Computed values

Nb2Ta4O15 (C2/m, no. 12) / r²SCAN / volume of the unit cell: 582.5 Å³ / number of formula units Z: 2
TaNbN2 (C2) / PET-OMat-S+D3(BJ) (machine-learned potential) / conventional cell volume: 259.2 Å³ / number of atoms in the cell: 24
NiFr2H4 (I4/mmm, no. 139) / HSE / volume of the conventional unit cell (14 atoms): 344.8 Å³
AlBaTe2F (P4/mmm, no. 123) / PET-MAD-S 1.6 (machine-learned potential) / unit cell volume: 130.2 Å³ / number of atoms in the cell: 5
Al3Ga3Fe2 (P2/m, no. 10) / GGA-PBE / conventional cell volume: 255.7 Å³ / number of formula units Z: 2 / volume per atom: 15.98 Å³
AuBa2P (P63/mmc, no. 194) / r²SCAN / conventional cell volume (8 atoms): 297.0 Å³
Ga3MoNbTi3 (P4mm, no. 99) / HSE12s / unit cell volume: 128.0 Å³ / number of formula units Z: 1
Ti6Nb3FeRu2 (Cmmm) / HSE / unit cell volume (Z = 2): 375.6 Å³
V2TiSiC4 (P3m1, no. 156) / HSE / unit cell volume (8 atoms): 90.80 Å³
PbCdAg2S4 (I-42m, no. 121) / HSE / conventional cell volume: 408.0 Å³ / number of formula units Z: 2
TaSe2 (Cm, no. 8) / rev-vdW-DF2 / unit cell volume: 260.5 Å³ / number of formula units Z: 4
PtSnVS6 (P3m1, no. 156) / rev-vdW-DF2 / unit cell volume (Z = 1): 176.9 Å³
Co2Pr2SiS8 (Cmc21, no. 36) / GGA-PBE / cell volume (Z = 4): 1064 Å³
Nb2MgPbSr2O9 (P-3m1, no. 164) / PET-OMat-S (machine-learned potential) / unit cell volume: 201.7 Å³ / number of formula units Z: 1
Cu4NiHo (P-6m2, no. 187) / r²SCAN / cell volume (6 atoms): 84.12 Å³
c-BAs / BEEF-vdW / cell volume: 112.5 Å³ / number of atoms in the cell: 8 / volume per atom: 14.06 Å³